First-principles data

monoclinic O8V2W (Cm), H_{i}, optimal growth conditions for forming the defect by r2SCAN with HSE06 band edges (remark: further charges may be stable) → formation energy at the VBM for charge state +1 -2.26 eV, formation energy at the VBM for charge state 0 0.18 eV
V3Cr2Ga (P4/mmm), (100) surface, ending in half a plane of V over Cr2Ga by DFT-r2SCAN → workfunction 3.56 eV
monoclinic C12H8CuN2O4 (Cc) by r2SCAN+rVV10 → electron effective mass along the a axis 31 m0
hexagonal Ni5Pd (P-62m) by PBEsol+SOC → magnetic moment 0.59 μB per atom
orthorhombic Ga6HfSc5 (Immm) by DFT-r2SCAN → n(Ga 4p) per atom summed over filled states 2.3, gallium 4p band centre (filled states only, Fermi level at zero) -2.98 eV
Pb2ZnSnS4 (Pmm2), on the lattice of Pb2CdSnS4 by BEEF-vdW → calculated VBM–CBM gap 0.00 eV
orthorhombic HgSb2 (Cmcm) by r2SCAN+rVV10 → closest Sb–Sb contact distance 2.91 Å, dNN(Hg–Sb) 3.01 Å
corundum-type Mg4Ta2O9 (P-3c1), electrons by r2SCAN + SOC → thermoelectric power (TEP) at 300 K with doping of 1e+18 per cubic centimetre -544 μV/K, thermoelectric power (TEP) at 300 K with doping of 1e+19 per cubic centimetre -348 μV/K
NaDyPd6O8 (Pm-3) by DFT-r2SCAN (remark: without LO-TO splitting) → highest phonon wavenumber at q = 0 (without LO–TO splitting) 589 cm⁻¹
tetragonal CaPd2Zn2 (I4/mmm) by DFT-r2SCAN → colour parameter L* 85, CIE 1976 a* coordinate 3, colour coordinate b* 12, CIELAB chroma 12
tetragonal Au3Ga4MgSr2 (P-4m2) by DFT-r2SCAN → real part of the dielectric function at 633 nm -9.3, imaginary part of the dielectric function at 633 nm 18
rhombohedral Au3BiInSn (R3), [11-20]–[1-100] shear strain: +5.4% by HISS+SOC → electronic density of states near the Fermi level (within about 0.2 eV) 0.300 states/eV per atom, energy relative to the unstrained structure 1.740 meV atom⁻¹, shear stress 0.457 GPa
monoclinic Ge3Se7Y10 (C2/m) by DFT-r2SCAN → ρ × λ (worst axis) 25.1 ×10⁻¹⁶ Ω m²
MgPdZn3 (P21/m) by DFT-r2SCAN → Vzz at the Mg nucleus 1.61 ×10²¹ V/m², EFG asymmetry parameter η at the Mg site 0.43, unsigned quadrupole coupling constant (QCC) of Mg 7.77 MHz, highest zero-field quadrupole resonance frequency of the Mg nuclei 2.26 MHz, Vzz at the Pd nucleus 2.06 ×10²¹ V/m², EFG asymmetry parameter η at the Pd site 0.66
orthorhombic In10PdS10 (Pbam) by r2SCAN+rVV10 → electron density-of-states effective mass 0.19 m0, effective density of states in the conduction band at 300 K 2.1e+18 cm⁻³, gap to the next-higher conduction band 0.70 eV, mh* 1.6 m0, valence band DOS mass 2.1 m0, NV (300 K) 7.4e+19 cm⁻³
Y2Rh2Cu15 (R-3m) by DFT-r2SCAN → width of the hyperbolic region 0.00 eV, mean ε2 over 800–2500 nm (interband only, no Drude term) 56
AlNi on a-HfO2 by DFT-r2SCAN (remark: a learned potential made the glass; this method failed a lab check: effective work function on HfO₂) → eWF 3.80 eV
triclinic C38H38O4 (P-1) by r2SCAN+rVV10 → m*h (∥ [1−11]) 1.5 m0, hole effective mass at 29° from [10−1] 2.5 m0, hole effective mass at 16° from [011] 42 m0
rhombohedral NbNi2ScSn2 (R3m), free holes by HSE06 + SOC → thermoelectric power (TEP) at 900 K with doping of 1e+18 per cubic centimetre -150 μV/K, thermoelectric power (TEP) at 900 K with doping of 1e+19 per cubic centimetre 55 μV/K, thermoelectric power (TEP) at 900 K with doping of 1e+20 per cubic centimetre 332 μV/K, thermoelectric power (TEP) at 900 K with doping of 1e+21 per cubic centimetre 165 μV/K
tetragonal As4BeMgSi2 (I-4) by DFT-r2SCAN → electron effective mass 0.40 m0
rhombohedral Ni2Pb4Pt (R-3m) by SevenNet-l3i5 (machine-learned potential) → formation energy from the elements -0.02 eV atom⁻¹
tetragonal HHf2S (P4/nmm) by r2SCAN+rVV10 → crystallographic density Dx 10.78 g/cc, energy of cohesion 5.71 eV atom⁻¹, N(EF) 0.166 per eV per atom
monoclinic Al11CrY (C2/m) by DFT-r2SCAN → n(Y 4d) per atom summed over filled states 2.2, yttrium 4d band centre (filled states only, Fermi level at zero) -2.56 eV, n(Cr 3d) per atom summed over filled states 5.5, chromium 3d band centre (filled states only, Fermi level at zero) -1.92 eV, n(Al 3p) per atom summed over filled states 2.1, aluminum 3p band centre (filled states only, Fermi level at zero) -4.25 eV
orthorhombic BaCd2F6 (Immm) by OFR2 (remark: doubtful) → hole conductivity effective mass (directional harmonic mean) 4.598 m0
Mg4HfPd5 (P4/mmm) by DFT-r2SCAN → real part of the dielectric function at 633 nm -8.7, imaginary part of the dielectric function at 633 nm 9.2
orthorhombic AlIn4N4P (Imm2) by HISS (remark: doubtful: it includes the strain energy of another functional's geometry) → excess enthalpy over a mechanical mixture of Imm2 In4AlP5 and Imm2 In4AlN5 114.5 meV atom⁻¹
C15H9ClO2 (P-1) by r2SCAN+rVV10 shifted to the HSE06 gap → 589 nm index of refraction with vibration direction approximately normal to (100) 1.52, refractive index n at 8° from [010] (λ = 589 nm) 2.05, n (λ = 589 nm, E at 14° to c) 2.55
Sn2GeSi (I-42d), (211) surface by DFT-r2SCAN → E_surf 0.95 J/m^2
tetragonal BaGa2Te4 (P4/nbm) by r2SCAN+rVV10 → phonon contribution to the Helmholtz free energy (T = 50 K) 19 meV atom⁻¹, phonon contribution to the Helmholtz free energy (T = 100 K) 12 meV atom⁻¹, phonon contribution to the Helmholtz free energy (T = 200 K) -17 meV atom⁻¹, phonon contribution to the Helmholtz free energy (T = 298 K) -58 meV atom⁻¹, phonon contribution to the Helmholtz free energy (T = 600 K) -227 meV atom⁻¹, phonon contribution to the Helmholtz free energy (T = 1000 K) -511 meV atom⁻¹
triclinic B2Cd2O5 (P-1) by DFT-r2SCAN → modulus of rigidity (G) 33.0 GPa, Young's modulus of elasticity 90.0 GPa, Poisson's ratio ν 0.36, crystallographic density Dx 5.14 g/cc, bulk modulus B 101 GPa, A^U 1.6
Mg3Sn on a-HfO2 by r2SCAN with HSE06 band edges (remark: a learned potential made the glass; doubtful) → hole Schottky barrier 4.61 eV
tetragonal Cl4HNa5 (I4/mmm) by DFT-r2SCAN → V/N 20.8 A^3/atom